Q: What does LDA give for Ta2NbAsB2 [Amm2]?
A: The cell volume V (12 atoms) is 166.9 Å³.

Q: What does HSE give for Y3SiC [Pm-3m]?
A: The volume of the conventional unit cell (Z = 1) is 109.5 Å³ and the volume per atom is 21.90 Å³.

Q: What does LDA give for CrB-type YSi [Cmcm]?
A: The unit-cell volume is 164.1 Å³ and the number of atoms in the cell is 8.

Task: estimate the HSE result for NaLi3Cu2N2 (sodium lithium copper nitride) [Pmm2].
Answer: volume of the conventional unit cell 104.2 Å³ and number of formula units Z 1